* TaPd2Ni (P4/mmm), -3.6% biaxial strain in the (001) plane, other dimensions held: r2SCAN lowest optical phonon at the zone centre (negative if imaginary) 126.9 cm⁻¹
* HgMgSe4Zn2 (I-42m): B1WC theoretical smallest direct gap 1.814 eV